First-principles data

formula  symmetry  system  method  remark  result
UCoGa  P-62m, #189  -  GAM  doubtful  near-Fermi-level density of states (DOS, window half-width ≈ 0.2 eV) 1.511 states/eV per atom; spin polarization near EF 54.63 %; largest local spin magnetic moment μ_spin 2.418 μ_B
NbCoB  P2_1/m, #11  -  r2SCAN  -  net magnetic moment μ 0.00 μ_B/atom
RbNbOBr4  C2, #5  -  r2SCAN+rVV10  -  electric field gradient Vzz at Rb 2.35 ×10²¹ V/m²; Rb-site field-gradient asymmetry parameter 0.62; absolute value of eQV_zz/h at the rubidium nucleus 7.57 MHz; highest Rb NQR frequency 4.02 MHz; electric field gradient Vzz at Nb -12.9 ×10²¹ V/m²; Nb-site field-gradient asymmetry parameter 0.19
Sr2Ag2AsP  P-6m2, #187  -  r2SCAN  -  convex hull distance ΔE_hull 5 meV per atom; cohesive energy (E_coh) 3.50 eV per atom; ρ_calc 5.70 g/cm^3
Y8NTe3S3  R-3m, #166  -  r2SCAN+rVV10  -  volume per atom 25.1 Å³/atom
Sr2NiO2F2  I4/mmm, #139  -  r2SCAN  -  formation energy from the elements -2.93 eV per atom
C15 TaCo2  Fd-3m, #227  at T = 600 K  r2SCAN  -  phonon frequency below which 50% of the heat is carried 151 cm⁻¹; phonon frequency below which 90% of the heat is carried 228 cm⁻¹
Ba5Sr24  R3m  -  r2SCAN  -  Fermi-level spin polarization 2 %
Zr2Pd2Ga3  C2/m, #12  -  r2SCAN  -  Re εr at 633 nm wavelength -0.04; imaginary permittivity ε″ at 633 nm 27
a-Ta28.57O71.43  -  Ce replacing Ta (Ce_Ta), mean of the individual site values  HSE06  this method missed its lab check; a learned potential made the glass  vertical charge transition level above the VBM, charge 0 to -1 2.74 eV; vertical trap depth below the conduction band edge for q = 0 → -1 2.14 eV; vertical charge transition level above the VBM, charge -1 to -2 4.49 eV; vertical trap depth below the conduction band edge for q = -1 → -2 0.39 eV; vertical charge transition level above the VBM, charge -2 to -1 2.04 eV; vertical trap depth below the conduction band edge for q = -2 → -1 2.84 eV
FePt2Zn  I4/mmm, #139  -  r2SCAN  -  Re εr at 633 nm wavelength 3.4; imaginary permittivity ε″ at 633 nm 25
CsSbBrF3  P-1, #2  -  HSE06  -  calculated minimum vertical gap between the valence and conduction bands 5.03 eV; calculated band gap including spin-orbit coupling 4.81 eV; calculated smallest same-k valence-to-conduction gap with SOC 4.95 eV